crystal  space group  method  result
Ti4Ir2Si3Ge  Immm  DFT (PBEsol)  DOS within ~0.4 eV of E_F 0.562 states/eV per atom; ΔE relative to the Amm2 configuration -1.007 meV atom⁻¹
Co₂SiGe  Cm, #8  DFT-LDA  DOS within ~0.4 eV of E_F 0.635 states/eV per atom
PdIn  Pm-3m  r2SCAN meta-GGA  DOS within ~0.4 eV of E_F 0.321 states/eV per atom; Voigt–Reuss–Hill shear modulus 33.69 GPa; VRH Young's modulus 93.20 GPa; c11 153.9 GPa; c12 122.4 GPa; c44 55.71 GPa
Cu₂HgSnSSe₃  Aem2, #39  DFT (PBEsol)  DOS within ~0.4 eV of E_F 0.178 states/eV per atom; ΔE relative to the Cm configuration 27.40 meV atom⁻¹